CuPt-ordered Ga<sub>0.5</sub>Al<sub>0.5</sub>As / r²SCAN / theoretical band gap volume deformation potential -6.13 eV / dE_g/dP 82.6 meV per GPa / theoretical dE_g^dir/d ln V -6.13 eV